r²SCAN+rVV10 gives monoclinic KCaPu2Br8 (potassium calcium plutonium bromide) [P2/m] a cell volume (Z = 1) of 423.4 Å³.
PET-OMat-S (machine-learned potential) gives tetragonal Sc4AsSe4 [I4/m] a volume of the conventional unit cell (18 atoms) of 407.4 Å³.
SevenNet-l3i5 (machine-learned potential) gives hexagonal intermetallic YPtSn [P63mc] a unit-cell volume of 135.4 Å³ and a number of formula units Z of 2.
PBEsol predicts that monoclinic Mg2Zn2STe3 [Cm] has a cell volume V (16 atoms) of 445.4 Å³.
MACE-MPA-0 (machine-learned potential) gives rhombohedral In3GaAs4 (indium gallium arsenide) [R3m] a unit-cell volume (hexagonal axes) of 679.6 Å³ and a number of formula units Z of 3.
r²SCAN+rVV10 gives BSb [P63/mmc] a conventional cell volume of 93.75 Å³, a number of atoms in the cell of 4 and a volume per atom of 23.44 Å³.
MACE-MPA-0 (machine-learned potential) gives Ti2Si2O7 [C2/m] a cell volume of 248.4 Å³ and a number of formula units Z of 2.
r2SCAN predicts that orthorhombic CrTi2O6 (chromium titanium oxide) [Cmmm] has a cell volume V of 364.3 Å³, a number of atoms in the cell of 36 and a volume per atom of 10.12 Å³.